[DFT (r2SCAN)] ordered In0.125Ga0.875N (space group Cm): r2SCAN band gap at 300 K = 1.60 eV